First-principles data

* hexagonal antiperovskite BiBa3N: r²SCAN+rVV10 and r²SCAN electron Frohlich coupling 1.17, electron polaron binding 29 meV, electron polaron mass 0.48 m_e, hole Frohlich coupling 0.913, hole polaron binding 22 meV, hole polaron mass 0.29 m_e
* Ag3CuNi2Sn2 intermetallic (Amm2): SevenNet-0 (machine-learned potential) bulk modulus 88 GPa
* In4MgGeSe8 (R3m): r²SCAN+rVV10 states at the Fermi level per eV per atom of its element (In 5s) 0.008, states at the Fermi level per eV per atom of its element (In 5p) 0.007, states at the Fermi level per eV per atom of its element (Ge 4s) 0.26, states at the Fermi level per eV per atom of its element (Ge 4p) 0.006, states at the Fermi level per eV per atom of its element (Se 4p) 0.088
* PtGeAs (P21/c): r2SCAN mean Bader basin volume (Pt) 20.0 Å³, mean Bader basin volume (Ge) 15.7 Å³, mean Bader basin volume (As) 19.0 Å³